Q: What does PBEsol+DMFT give for Mg4IrNiIn2 (P-6m2) (on the lattice of Mg4IrPtIn2)?
A: The Sommerfeld coefficient is 11.456 mJ/(mol K²).

Task: estimate the PBEsol+DMFT result for Fe3Si (#223).
Answer: Sommerfeld coefficient 68.32 mJ/(mol K²)

Q: What does PBEsol+DMFT give for V2C (#164)?
A: The Sommerfeld coefficient is 3.117 mJ/(mol K²).
Experimentally, VC0.5 (alloy, orthorhombic, Pbcn) has a Sommerfeld coefficient of 2.27 mJ/(mol K²).

Task: estimate the PBEsol+DMFT result for WIrNi2 (#139).
Answer: Sommerfeld coefficient 8.872 mJ/(mol K²)

Q: What does PBEsol+DMFT give for Ba3TaTi2O9 (#164)?
A: The Sommerfeld coefficient is 13.95 mJ/(mol K²).

Task: estimate the PBEsol+DMFT result for cubic NiP2.
Answer: Sommerfeld coefficient 1.014 mJ/(mol K²)

Q: What does PBEsol+DMFT give for InNi2Si2 (I4/mmm)?
A: The Sommerfeld coefficient is 5.840 mJ/(mol K²).

Task: estimate the PBEsol+DMFT result for TaTi2O6 (P-31m) (P-31m order with 67% unlike pairs).
Answer: Sommerfeld coefficient 23.040 mJ/(mol K²)

Q: What does PBEsol+DMFT give for Ba2CoGa (R3m)?
A: The Sommerfeld coefficient is 11.324 mJ/(mol K²).

Task: estimate the PBEsol+DMFT result for MnB4 (#71) (under biaxial strain of +1.2% in the (100) plane).
Answer: Sommerfeld coefficient 9.465 mJ/(mol K²)

Task: estimate the PBEsol+DMFT result for the (001) YFeAl4 surface (#51) (20.0 Å thick film).
Answer: Sommerfeld coefficient 9.696 mJ/(mol K²)

Q: What does PBEsol+DMFT give for Zr2TiO (#15)?
A: The Sommerfeld coefficient is 4.404 mJ/(mol K²).

Task: estimate the PBEsol+DMFT result for Ti4S3O3 (C2).
Answer: Sommerfeld coefficient 26.62 mJ/(mol K²)

Q: What does PBEsol+DMFT give for PtPdHgIn (Pmmm) (at 12 GPa)?
A: The Sommerfeld coefficient is 3.652 mJ/(mol K²).

Task: estimate the PBEsol+DMFT result for CaLaPt2Ni6B2 (#191) (under biaxial strain of +1% in the (0001) plane).
Answer: Sommerfeld coefficient 11.12 mJ/(mol K²)

Task: estimate the PBEsol+DMFT result for Fe4Co3PdB4 (#38) ([100]–[010] shear strain: +3.6%).
Answer: Sommerfeld coefficient 121.7 mJ/(mol K²)

Task: estimate the PBEsol+DMFT result for Ni6AlTe2 (#107).
Answer: Sommerfeld coefficient 14.751 mJ/(mol K²)

Q: What does PBEsol+DMFT give for Co4Ni3Cu (#10)?
A: The Sommerfeld coefficient is 141.12 mJ/(mol K²).

Task: estimate the PBEsol+DMFT result for NbW3CN3 (Amm2).
Answer: Sommerfeld coefficient 6.552 mJ/(mol K²)

Task: estimate the PBEsol+DMFT result for Co2In2SnSb (#8).
Answer: Sommerfeld coefficient 14.514 mJ/(mol K²)

Task: estimate the PBEsol+DMFT result for ScTiSi (P4/nmm).
Answer: Sommerfeld coefficient 6.750 mJ/(mol K²)

Task: estimate the PBEsol+DMFT result for La4RuZn3 (#25).
Answer: Sommerfeld coefficient 17.080 mJ/(mol K²)

Q: What does PBEsol+DMFT give for SrFeCoSi2 (#119)?
A: The Sommerfeld coefficient is 9.230 mJ/(mol K²).

Q: What does PBEsol+DMFT give for Sc4NbP5 (Immm)?
A: The Sommerfeld coefficient is 6.68 mJ/(mol K²).

Task: estimate the PBEsol+DMFT result for HfZr2NbN4 (#139).
Answer: Sommerfeld coefficient 7.728 mJ/(mol K²)

Q: What does PBEsol+DMFT give for RuZn (#123) (fixed FeZn cell)?
A: The Sommerfeld coefficient is 7.714 mJ/(mol K²).

Task: estimate the PBEsol+DMFT result for ordered V3Ge0.5Si0.5 (#200).
Answer: Sommerfeld coefficient 22.404 mJ/(mol K²)

Q: What does PBEsol+DMFT give for Ta2CrFeRu2 (#12) (uniaxial strain ε = +3% along [100])?
A: The Sommerfeld coefficient is 27.198 mJ/(mol K²).

Task: estimate the PBEsol+DMFT result for HfTiCN (#187).
Answer: Sommerfeld coefficient 3.292 mJ/(mol K²)

Q: What does PBEsol+DMFT give for HfTiC (Fmmm)?
A: The Sommerfeld coefficient is 3.699 mJ/(mol K²).

Task: estimate the PBEsol+DMFT result for Nb2CSe2 (#12).
Answer: Sommerfeld coefficient 2.850 mJ/(mol K²)

Q: What does PBEsol+DMFT give for CoMn (Pnma)?
A: The Sommerfeld coefficient is 8.134 mJ/(mol K²).